First-principles data

Task: estimate the MACE-MPA-0 (machine-learned potential) result for L12 Ni3Ge (Pm-3m, No. 221) (+2.4% [111] uniaxial strain, lateral dimensions fixed).
Answer: energy relative to the unstrained cell 6.309 meV/atom and uniaxial stress, positive in tension 7.136 GPa

Q: What does DFT-PBE give for YTaO4 (P-4m2, No. 115) (remark: doubtful)?
A: The mean electron mass is 0.70 m_e.

Q: What does DFT-PBE give for MgVIr2 (Fm-3m)?
A: The energy of formation is -0.39 eV/atom.

Q: What does DFT-PBEsol give for alpha-cristobalite SiO2?
A: The lattice constant a is 5.047 Å, the lattice constant c is 7.038 Å, the density is 2.226 g/cm³, the mean distance to the nearest neighbour is 1.620 Å, the shortest distance from O to its first shell of neighbours is 1.620 Å and the longest distance from O to its first shell of neighbours is 1.620 Å.
As measured, it has a = 4.973, c = 6.926 Å (α-cristobalite) and a density of 2.3 g/cm³ (cristobalite, tetragonal).